First-principles data

rev-vdW-DF2 predicts that La2GeBr2 (space group R-3m) has a unit cell volume (hexagonal axes) of 498.0 Å³ and a number of formula units Z of 3.